Calculated properties

BiSr4AsO (space group I4mm) was studied in r2SCAN+rVV10, where its first moment of the normalized strontium partial phonon density of states equals 112 cm-1, its first moment of the normalized bismuth partial phonon density of states equals 70 cm-1, its first moment of the normalized arsenic partial phonon density of states equals 115 cm-1 and its first moment of the normalized oxygen partial phonon density of states equals 326 cm-1.